DFT results

Zr3C2As (P63/mmc, No. 194) by DFT (r2SCAN) → E_f -1.11 eV atom⁻¹
MnFeGe (P-62m, No. 189) by DFT (r2SCAN) → intensity reflection coefficient at 450 nm 52 %, intensity reflection coefficient at 550 nm 57 %, intensity reflection coefficient at 633 nm 57 %, intensity reflection coefficient at 650 nm 57 %
InSb(100) [F-43m]/FeF2(001) [P42/mnm] interface by r2SCAN+rVV10 with HSE06 band edges → valence band offset E_v(InSb) − E_v(FeF2) 1.20 eV, conduction band offset E_c(InSb) − E_c(FeF2) -2.42 eV
Zn2Ni3O8 (R-3m, No. 166) by r2SCAN+U → net magnetic moment μ 0.00 μB/atom